Calculated properties

r2SCAN+U+rVV10 gives Fe₃S₂I₅ (I-4) a net moment per magnetic atom from an unconstrained noncollinear calculation of 0.00 μ_B.